When Gd$_{3}$S$_{2}$F$_{4}$ (I4/mmm) (uniaxially strained by -3% along [001]) is calculated with DFT-PBEsol, the near-E$_{F}$ spin polarization is -97.85 %, the maximum local spin moment is 6.746 Bohr magnetons, the strain energy per atom is 5.315 meV atom⁻¹ and the uniaxial stress (tension positive) is -3.573 GPa.